At the HSE level, CrF₆In₃ (P4/mnc) shows a largest unsigned sphere-projected magnetic moment among chromium sites of 2.44 μ_B.